Computed values

## orthorhombic barium bromide (space group Pnma)
derived from diffusion Monte Carlo on cohesion (with LDA's fixed nodes) and from the RPA on formation and cohesion (on r²SCAN's orbitals) results
RPA underestimation of the cohesive energy: 0.29 eV per atom